| Formula | Space group | Method | Remark | Result |
|---|---|---|---|---|
| Nb2TaRh | No. 123 | MS1 | - | unit cell volume (Z = 1) 66.94 Å³ |
| IrSiAs3 | No. 4 | DFT (r2SCAN) | - | cell volume (10 atoms) 185.0 Å³ |
| Zr3GeO8 | P2/m | DFT (PBE) | - | unit cell volume 147.1 Å³; number of formula units Z 1; volume per atom 12.26 Å³ |
| NaZnCO3F | No. 187 | DFT (r2SCAN) | - | cell volume (Z = 1) 78.27 Å³; volume per atom 11.18 Å³ |
| Cd8Zn23CrTe32 | No. 111 | r2SCAN+rVV10 | - | conventional cell volume 1902 Å³; number of atoms in the cell 64 |
| CaHgI2 | R-3m | DFT (PBEsol) | - | volume of the conventional unit cell (hexagonal axes) 481.5 Å³; number of formula units Z 3 |
| Ti4Mo5 | C2/m | DFT (r2SCAN) | - | volume of the conventional unit cell (Z = 2) 285.3 Å³ |
| tetragonal barium peroxide | - | DFT (PBE) | - | unit cell volume (6 atoms) 103.3 Å³ |
| Mg2SeS | No. 26 | hybrid DFT (HSE06) | - | cell volume 194.8 Å³; number of formula units Z 2 |
| Pd6BiTe2 | No. 107 | HSE12 | - | volume of the unit cell 350.9 Å³; number of formula units Z 2 |
| Mg3InSn4 | No. 123 | DFT (r2SCAN) | - | volume of the unit cell 195.2 Å³; number of formula units Z 1 |
| ErMoO4 | No. 141 | DFT (PBEsol) | - | unit cell volume 344.2 Å³; number of formula units Z 4; volume per atom 14.34 Å³ |
| InGaNAs | No. 160 | DFT (PBE) | - | unit cell volume (hexagonal axes, Z = 3) 235.8 Å³; volume per atom 19.65 Å³ |
| RbCoScS3 | No. 11 | DFT (r2SCAN) | - | cell volume (12 atoms) 292.2 Å³ |
| PtCoRh4Al6 | Amm2 | PET-OMat-S (machine-learned potential) | - | unit cell volume (24 atoms) 322.4 Å³ |
| Mn2FePdNi2 | No. 156 | DFT (r2SCAN) | - | conventional cell volume 76.94 Å³; number of atoms in the cell 6; volume per atom 12.82 Å³ |
| NbW3S2Se6 | No. 8 | PBE+D3(BJ) | - | unit cell volume (Z = 2) 468.0 Å³ |
| Pb7Bi4Se13 | No. 12 | AM05 | - | conventional cell volume (48 atoms) 1393 Å³; volume per atom 29.03 Å³ |
| Rb4Zn6Ga4SiBi12 | No. 217 | DFT (r2SCAN) | - | volume of the conventional unit cell 1651 Å³; number of atoms in the cell 54 |
| Mg3MnAu6 | No. 11 | DFT (r2SCAN) | - | unit-cell volume (Z = 2) 345.8 Å³; volume per atom 17.29 Å³ |
| La2CdS4 | No. 122 | DFT (r2SCAN) | - | cell volume 665.8 Å³; number of formula units Z 4 |
| Y2Ta4Zn3C3 | No. 15 | DFT (r2SCAN) | - | cell volume 747.4 Å³; number of formula units Z 4 |
| chalcopyrite lithium indium telluride | - | r2SCAN+rVV10 | - | cell volume V (Z = 4) 524.5 Å³ |
| cubic chromium nitride | - | DFT (PBEsol) | not the ground state | volume of the conventional unit cell 66.42 Å³; number of formula units Z 4 |